First-principles data

compound & space group & theory & result \\
\hline
cubic Ca4Ir3 & No. 220 & r2SCAN & unit-cell volume (Z = 4) 636.4 Å³ \\
monoclinic InGaS2 & No. 11 & HSE06 & unit-cell volume 233.0 Å³; number of formula units Z 2; volume per atom 29.13 Å³ \\